Simulation summary

ZnYGaSe₂Te₂ [C2] | PBEsol | directionally averaged hole effective mass (harmonic mean): 0.499 mₑ | VRH shear modulus G: 19.51 GPa | Hill Young's modulus EH: 49.37 GPa | polycrystalline Poisson's ratio ν (Hill average): 0.265 | polycrystalline P-wave velocity: 3.373 km/s
Ag3Ge2Si3P6 [I-43m], temperature: 900, bands: hse06, carriers: electrons, doping: 19 | r²SCAN's bands fitted to HSE06's (with spin-orbit coupling) | HSE06+SOC band gap of the bands used: 0.83 eV
Zr2Zn2InGa [P-6m2] | r2SCAN | imaginary dielectric function ε2 (interband only) at 0.5 eV: 35 | imaginary dielectric function ε2 (interband only) at 0.75 eV: 26 | imaginary dielectric function ε2 (interband only) at 1 eV: 28 | imaginary dielectric function ε2 (interband only) at 1.25 eV: 26 | imaginary dielectric function ε2 (interband only) at 1.5 eV: 21 | imaginary dielectric function ε2 (interband only) at 2 eV: 18
Ca6CuN [C2/m] | r²SCAN+rVV10 | formation energy: -0.29 eV atom⁻¹
NiSi₂ (110)–monolayer BiOCl interface | r²SCAN+rVV10 | unrelaxed work of adhesion: 0.265 J/m2 | interlayer distance: 3.354 Å | work function Φ of the contact: 4.853 eV | E_vac(with sheet) − E_vac(without sheet): -0.277 eV
zirconium silicon sulfide (ZrSiS) [P4/nmm], -1% (110) biaxial strain | r2SCAN | lowest zone-center optical phonon frequency (negative if imaginary): 133.0 cm^-1
tetragonal V₃B₂ (100)/tetragonal CdZnTe₂ (100) [zincblende (110)] stack | r²SCAN+rVV10 | minimum atom–atom distance between film and substrate: 2.12 Å | potential step due to the interface dipole: -0.0553 eV
Y₂MnCrO₆ [P2₁/c] | r²SCAN+U | avg. Bader vol. (Y): 12.0 Å3 | avg. Bader vol. (Mn): 7.5 Å3 | avg. Bader vol. (Cr): 7.6 Å3 | avg. Bader vol. (O): 12.1 Å3
Cr3(PO4)2 [P21/c] | r²SCAN+U | principal component of the electric field gradient at the phosphorus site: -2.92 ×10²¹ V/m² | quadrupole asymmetry parameter for phosphorus: 0.14
Mn₃Fe₂ [P4/mmm] | r2SCAN (remark: doubtful: it relaxed to a cell whose proportions differ from the given one's by over 8%) | density of states within about 0.2 eV of the Fermi energy: 0.786 states/eV per atom | spin polarisation near the Fermi level: -55.36 % | elastic constant C11: 122.3 GPa | elastic constant C12: 132.3 GPa | elastic constant C13: 74.07 GPa | elastic constant C33: 180.7 GPa
Mg₂Ni₃P [R3̄m] | r2SCAN | resistivity at 300 K with current parallel to a: 26 uOhm cm | ρ (I ∥ c) at 300 K: 9.2 uOhm cm
amorphous Ta2O5, interstitial Al, mean over sites, Fermi level at the valence band's top, against fcc Al | r2SCAN (remark: the same calculation in HSE06 failed its lab check; a learned potential made the glass) | formation energy for q = +3: -10.20 eV | formation energy for q = +2: -6.76 eV | formation energy for q = +1: -3.46 eV
YSc₅N₆ [C2/m], scandium vacancy defect (Vac_Sc), 4g (0, 0.33, 0), in the defect's most favourable growth limit | r²SCAN with HSE06 band edges | defect formation energy at mid-gap: 5.35 eV
Cs2SrFeBr6 [C2/m] | r²SCAN+U+rVV10 | hull distance: 43 meV per atom | ρ: 4.14 g cm⁻³
tetragonal SiS2 [I-42d], interstitial Si | r²SCAN with HSE06 band edges | ZPL energy for hole capture by the +1 charge state: 2.21 eV | lattice reorganization energy λ (h⁺ capture, initial q = +1): 1.63 eV
KNa₂POS₃ [Cm], +4.5% biaxial strain in (001), no Poisson relaxation | r²SCAN+D3(BJ)-ATM | direction-averaged optical dielectric constant: 3.077 | orientationally averaged refractive index in the long-wavelength limit: 1.754
Mn2SnS4 [Cmmm], (110) surface, ending in half a plane of Mn over 2 S | r2SCAN | mean tensile surface stress (τ11 + τ22)/2: -0.5 N/m
ScPt₇ [Fm3̄m] | r2SCAN | V/N: 15.6 Å³ per atom
Tb₂Ru₃Ge₅ [Ibam] | r2SCAN | minimum Ru–Ge interatomic distance: 2.41 Å | minimum Tb–Ge interatomic distance: 2.98 Å
YAG (Y3Al5O12) [Ia-3d], Ru on Y's site | DD-RSH-CAM | 300 K emission peak width (FWHM) for capture of a VBM hole by the -1 charge state: 0.77 eV
aluminium niobate (AlNbO₄) [Fd3̄m] | PBEsol | V/N: 12.2 Å³ per atom
Heusler Ni₂MnGe [Fm3̄m] | r²SCAN + SOC | Ni orbital magnetic moment (spin quantization axis along a): 0.020 μ_B | Mn orbital magnetic moment (spin quantization axis along a): 0.013 μ_B
Bi₄Ru₆O₁₉ [R3], without spin polarization | r2SCAN | ρ: 8.01 g cm⁻³ | cohesion energy: 4.61 eV atom⁻¹ | DOS at the Fermi level: 0.387 per eV per atom
orthorhombic Rb₂S₃ (010)/HfO₂ (110) (Pca2₁) stack | r²SCAN+rVV10 with HSE06 band edges | ΔEv (Rb₂S₃ relative to HfO₂): 1.68 eV | ΔEc (Rb₂S₃ relative to HfO₂): -1.97 eV
zinc blende cadmium telluride, interstitial carbon (Cᵢ) diffusion, q=0, unpaired electrons: 2 | RPA+ on HSE06's orbitals (remark: If the spin changes on the way, to 0 unpaired electrons, the barrier in r2SCAN could be as low as 0.78 eV; If the spin changes on the way, to 0 unpaired electrons, the barrier in HSE06 could be as low as 0.80 eV; In earlier runs, with structures that HSE06 relaxed itself, its barrier was 1.00 eV, so r2SCAN's may not suit this or the later methods; this method missed its lab check) | migration energy Em for 3D transport: 1.00 eV
Ge2SO3 [P21] | LDA | V/N: 16.1 Å³ per atom
Mg₂NbRh₃ [P3̄m1], (101̄2) surface plane, Mg₂NbRh₃-terminated, with Mg₂NbRh₃ beneath | r2SCAN | specific surface energy: 1.89 J/m2
LaCo2Si [P63/mmc] | r2SCAN | PDOS(EF) of lanthanum 5d orbitals per eV per atom of La: 0.92 | PDOS(EF) of lanthanum 4f orbitals per eV per atom of La: 0.090 | PDOS(EF) of cobalt 3d orbitals per eV per atom of Co: 0.86 | PDOS(EF) of silicon 3p orbitals per eV per atom of Si: 0.20
Sc₄RuAu₃ [P4/mmm] | r2SCAN | width of the hyperbolic frequency range: 0.00 eV | mean imaginary part of the interband dielectric function from 800 to 2500 nm: 20
SiC (111)B (F4̄3m)/cubic Li₂O (111) stack | r²SCAN+rVV10 with HSE06 band edges | ΔEv (SiC relative to Li₂O): 1.33 eV | ΔEc (SiC relative to Li₂O): -3.12 eV
ZnCo₃O₇ [R3̄], at a temperature of 600 K | r²SCAN+U | phonon frequency below which 50% of the heat is carried for a grain size of 100 nm: 81 cm^-1 | phonon frequency below which 90% of the heat is carried for a grain size of 100 nm: 249 cm^-1
La4AsTeSe2 [P2/m] | r²SCAN+rVV10 | avg. Bader vol. (La): 23.7 Å3 | avg. Bader vol. (As): 35.6 Å3 | avg. Bader vol. (Te): 40.6 Å3 | avg. Bader vol. (Se): 33.8 Å3